DFT results

CrIrCo2 (space group Cmcm) by N12 => calculated band gap 0.0 eV
Tl3TaS4 (space group I-43m, No. 217) by HSE => calculated band gap 3.2 eV [observed: band gap = 2.6 eV]
Y4Si3 (space group I-43d, No. 220) by r²SCAN => calculated band gap 0.0 eV
ZrGeO4 (space group I41/a), -1.5% biaxial strain in the (001) plane, other dimensions held by HSEsol => calculated band gap 5.9 eV
Cd3PtO2(BO3)2 (space group C2/m) by HSE => calculated band gap 3.4 eV
Ta2NbRu (space group P4/mmm) by AM05 => calculated band gap 0.0 eV
LaY5S6 (space group C2/m, No. 12) by HSE => calculated band gap 0.0 eV
ZrScC4 (space group P6/mmm, No. 191), keeping the ZrScB4 lattice by BEEF-vdW => calculated band gap 0.0 eV